r²SCAN+rVV10 with HSE06 band edges gives WSSe monolayer (S side down) supported on TaN(100) (remark: this method failed a lab check: a barrier's change between two contacts, against spectra) an n-SBH of 0.445 eV and a p-SBH of 1.485 eV. r²SCAN with HSE06 band edges predicts that CuSe2 on 4H-SiC(0001) (remark: this method failed its lab check) has an n-SBH of 0.24 eV and a p-SBH of 2.90 eV.